DFT results

| Crystal | Symmetry | Case | Theory | Adsorption energy of H on an anion [eV] |
|---|---|---|---|---|
| Ba2LuBiO6 | R-3 | (01-12) surface | DFT (r2SCAN) | -1.57 |